DFT results

cubic Y3KF10 by r2SCAN0, of the electrons alone, at long wavelengths → optical anisotropy Δn 0.000, refraction index 1.487; vs measured: refractive index 1.4856 (cubic, at 600 nm, 300 K)
Tl2SeBr2Cl4 (I4/m) by HSEsol, of the electrons alone, at long wavelengths → optical anisotropy Δn 0.083, refraction index 2.160